Computed values

* R-3m Y2C (0001)/R-3m Sb2Te3 (0001): r2SCAN+rVV10 (remark: this method failed a lab check: work of separation) work of separation 1.61 J m⁻²
* tetragonal Fe3Co4Ga (P4/mmm): r2SCAN+DMFT at 600 K with a fixed double counting spectral weight on magnetic ions normalised to the total at the poorer edge of the DMFT energy gap, assigned 0 if there is no gap or a broad band sets it 0.00 %, DMFT average long-lived local moment per Fe atom 2.46 μ_B